Calculated properties

At the r²SCAN+rVV10 level, pyrite-type ZnSe2 (Pa-3) shows a formation energy per atom of -0.45 eV/atom.